Measurements on Ga2CuO4 (spinel, Fd-3m) find a density of 6.17 g/cm³ (X-ray density). inverse spinel Ga2CuO4 (No. 74) was studied in r²SCAN, where its energy above the convex hull equals 35 meV per atom, its cohesive energy equals 4.67 eV atom⁻¹ and its density equals 6.20 g/cc.